1. YPtIn2 (Cmcm): r²SCAN 4d-projected local density of states at the Fermi level per eV per yttrium atom 0.64, 5d-projected local density of states at the Fermi level per eV per platinum atom 0.14, 5s-projected local density of states at the Fermi level per eV per indium atom 0.026, 5p-projected local density of states at the Fermi level per eV per indium atom 0.25